{"compound": "BaPdCu", "space_group": "P-6m2", "method": "r2SCAN", "interband ε2 (3 eV)": 9.6, "interband ε2 (5 eV)": 3.8}
{"compound": "OsIn₂MnO₈", "space_group": "Cmmm", "method": "HSE06", "theoretical least direct gap [eV]": 1.17}
{"compound": "CaHfₓTi₁₋ₓO₃ (x = 0.75)/NaTaₓNb₁₋ₓO₃ (x = 0.75) (substrate: SrTiO₃(001))", "method": "a dielectric-dependent hybrid with spin–orbit coupling", "hole barrier from the first layer into the second [eV]": -0.0148, "theoretical first layer's gap [eV]": 5.10, "theoretical second layer's gap [eV]": 4.07}
{"compound": "AlAs", "system": "F migration by the interstitial mechanism, zinc-blende, charge -1", "method": "CCSD(T) embedded in RPA+", "remark": "not checked against measurements", "migration barrier (in all three dimensions) [eV]": 1.38}